Simulation summary

Calculations on NiGdO2 (P4/mmm, #123) with PBEsol+DMFT yield an electronic heat capacity coefficient γ of 22.596 mJ/(mol K²). With DFT (r2SCAN), we obtain for La2PdPt3Sn4 (P-4m2) an energy above hull of 2 meV/atom, a cohesive energy of 5.17 eV/atom, a states at Fermi level of 0.51 per eV per atom, an unenhanced Sommerfeld coefficient of 11.9 mJ/(mol K²), a density of 10.55 g/cm³ and a formation energy with spin-orbit coupling of -0.949 eV/atom.